Computed values

InGa2AlP2As2 (space group Cm) / DFT-PBEsol / conventional cell volume: 362.7 Å³ / number of formula units Z: 2
MgCdCl4 (space group I-4, #82) / DFT-PBEsol / volume of the conventional unit cell: 349.9 Å³ / number of formula units Z: 2 / volume per atom: 29.16 Å³
Nb2S5 (space group C2, #5) / DFT-PBE / unit cell volume (Z = 2): 376.8 Å³ / volume per atom: 26.92 Å³
SnCoLa5 (space group P4/mmm, #123) / DFT (r2SCAN) / cell volume (7 atoms): 211.2 Å³
AlMoGe (space group P3212, #153) / DFT (r2SCAN) / unit cell volume: 134.2 Å³ / number of formula units Z: 3
NbTaO4 (space group I41md, #109) / DFT (r2SCAN) / unit cell volume: 283.4 Å³ / number of formula units Z: 4
monoclinic GaAlO3 (space group C2/m) / DFT-PBEsol / unit-cell volume (Z = 4): 202.0 Å³
GaIn3PSb3 (space group R3m, #160) / MS0 / unit-cell volume (hexagonal axes, 24 atoms): 745.6 Å³
CaBF5 (space group Pmn21, #31) / DFT-PBEsol / cell volume V: 150.1 Å³ / number of atoms in the cell: 14
TaNF (space group I4/m, #87) / DFT (r2SCAN) / cell volume V (Z = 16): 647.0 Å³
L21 Fe2TiGe / DFT-PBEsol / unit cell volume: 186.3 Å³ / number of atoms in the cell: 16
Cs2AgVO4 (space group Cmc21) / PET-OMAD-S+D3(BJ) (machine-learned potential) / volume of the unit cell: 608.8 Å³ / number of formula units Z: 4 / volume per atom: 19.03 Å³
CuCo4IrMoW (space group Pm, #6) / DFT-PBEsol / volume of the conventional unit cell: 95.41 Å³ / number of formula units Z: 1
SnPbPCl (space group P2/m) / DFT-PBE / volume of the unit cell: 221.2 Å³ / number of formula units Z: 2 / volume per atom: 27.65 Å³
GaSb (space group I-4m2) / DFT (r2SCAN) / cell volume V: 93.80 Å³ / number of formula units Z: 2
SrSiN2 (space group I-42d, #122) / PET-OMat-S+D3(BJ) (machine-learned potential) / unit cell volume (16 atoms): 209.5 Å³
Ca2CuO3 (space group Immm) / DFT (r2SCAN) / unit cell volume: 148.7 Å³ / number of formula units Z: 2
AuAg2 (space group I4/mmm, #139) / MACE-MPA-0 (machine-learned potential) / unit cell volume: 107.8 Å³ / number of formula units Z: 2 / volume per atom: 17.97 Å³
Hg4Hf4C3 (space group R-3m, #166) / DFT (r2SCAN) / volume of the conventional unit cell (hexagonal axes, 33 atoms): 560.7 Å³
BiAlCa2O6 (space group I4/m, #87) / DFT (r2SCAN) / volume of the unit cell: 236.3 Å³ / number of atoms in the cell: 20
PbPtYLi (space group F-43m, #216) / PET-OMat-S+D3(BJ) (machine-learned potential) / unit cell volume (16 atoms): 305.4 Å³ / volume per atom: 19.09 Å³
Hf2TaSb2 (space group I4/mmm) / DFT (r2SCAN) / volume of the conventional unit cell: 438.6 Å³ / number of atoms in the cell: 20
FeCo8Ni3 (space group P-31m) / DFT (r2SCAN) / volume of the conventional unit cell (Z = 1): 129.1 Å³ / volume per atom: 10.76 Å³
AlNa2H5 (space group P4/mmm, #123) / AM05 / unit cell volume: 99.15 Å³ / number of formula units Z: 1
KV2Mo2O12As (space group P-1, #2) / r2SCAN+rVV10 / unit-cell volume (36 atoms): 532.4 Å³
Mn12F23 (space group Imm2, #44) / r2SCAN+U+rVV10 / cell volume V: 926.1 Å³ / number of atoms in the cell: 70
HfTiBr8 (space group P2) / PBE+D3(BJ) / unit cell volume: 308.0 Å³ / number of formula units Z: 1 / volume per atom: 30.80 Å³
ordered Sc0.5In0.5N (space group R-3m, #166) / DFT (r2SCAN) / unit cell volume (hexagonal axes): 144.8 Å³ / number of atoms in the cell: 12
Ga4Ir4La3 (space group I-43m, #217) / DFT (r2SCAN) / cell volume V (Z = 2): 458.7 Å³
Tl4CsF5 (space group C2/m, #12) / DFT (r2SCAN) / unit cell volume: 1021 Å³ / number of formula units Z: 4 / volume per atom: 25.53 Å³
VSiO(PO4)2 (space group P-1) / r2SCAN+U / conventional cell volume: 360.6 Å³ / number of atoms in the cell: 26
NaSrAuHgAs2 (space group P21/m) / r2SCAN+rVV10 / volume of the conventional unit cell: 285.2 Å³ / number of atoms in the cell: 12